compound  space group  case  functional  remark  result
monoclinic Ba₂Ga₄Al  P2₁/m, #11  -  r2SCAN  -  average volume of barium atoms by Bader partitioning 27.4 Å3; average volume of gallium atoms by Bader partitioning 25.7 Å3; average volume of aluminum atoms by Bader partitioning 22.1 Å3
Zr2FeIr2CuAl2  P-4m2  -  r2SCAN  -  net magnetic moment μ 0.00 μB per atom
gamma-Bi₂MoO₆  -  -  r2SCAN  -  K_0 46 GPa
Sr2InBi2  Cmc21  -  r2SCAN+rVV10  -  volume-normalized absorption cross section of a small nanosphere in water (400–700 nm) 11 μm²/μm³; volume-normalized absorption cross section of a small nanosphere in water (700–1350 nm) 4.9 μm²/μm³
monoclinic C₄H₄O₄Pb  P2₁/c, #14  -  r2SCAN+rVV10  -  n(C 2p) per atom summed over filled states 2.5; occupied C 2p band center relative to the valence band maximum -5.18 eV; n(O 2p) per atom summed over filled states 4.7; occupied O 2p band center relative to the valence band maximum -3.31 eV
GdZrF7  P21  F 1s core level  HSE06  -  binding energy relative to the valence band maximum 679.35 eV
triclinic CoNi₇Si₈  P1̄, #2  Ni 2p core-level photoemission, reference: NiAl, in space group 221  r2SCAN  -  core-level binding energy referenced to the Fermi level 853.56 eV; core-level shift 0.76 eV; core-level binding energy shift due to initial-state effects 0.71 eV; final-state relaxation component of ΔBE 0.05 eV
hexagonal HfNbB₄  P6/mmm, #191  -  r2SCAN  -  atomic volume 9.5 Å3/atom
cubic Ir₄Mg₃In₅  P4̄3m, #215  -  PET-OMat-S (machine-learned potential)  -  K_0 92 GPa
monoclinic Y₆ZnTe₃S₂  C2/m, #12  neutral antisite tellurium on the yttrium sublattice (TeY) (site 2 of 2), 36-atom cell, from the pure elements  PET-OMAD-S (machine-learned potential)  -  defect formation energy 2.08 eV
monolayer TiS₃ in contact with Ir(110)  -  -  r2SCAN+rVV10  the sheet didn't stay whole  rigid work of separation 2.875 J/m^2; interface distance d 2.077 Å; contact work function 4.929 eV
tetragonal dilithium cyanamide  I4/mmm, #139  -  r2SCAN  -  EFG tensor eigenvalue V_zz for Li 0.085 ×10²¹ V/m²; asymmetry parameter of the electric field gradient at Li 0.00; magnitude of the Li quadrupole coupling constant 0.082 MHz; highest ν_NQR(Li) 0.041 MHz; EFG tensor eigenvalue V_zz for C -4.47 ×10²¹ V/m²; asymmetry parameter of the electric field gradient at C 0.00
tetragonal PdAgAuSn₂  P4/nmm, #129  -  r2SCAN  -  shortest Pd–Sn bond length 2.67 Å; Ag–Ag nearest-neighbor distance 2.74 Å; shortest Au–Sn bond length 2.83 Å
amorphous Y0.6Ti0.4O1.7 on 4H-SiC  -  -  r2SCAN with hybrid band edges  a learned potential made the glass  ΔE_v (hole barrier) 2.45 eV
orthorhombic Sr₃Pt₅Al₆  Pmmn, #59  -  r2SCAN  -  shortest Pt–Al bond length 2.47 Å; shortest Sr–Pt bond length 3.13 Å
monoclinic dialuminum triselenide  Cc, #9  -  r2SCAN+rVV10  -  max. phonon frequency 442 cm^-1; ω_LO,max at Γ 441 cm^-1; first moment of the normalized phonon density of states 213 cm^-1; Debye temperature Θ_D based on the mean phonon frequency ⟨ω⟩ 408 K; largest phonon DOS gap 88 cm^-1; energy of zero-point lattice vibrations 39.6 meV/atom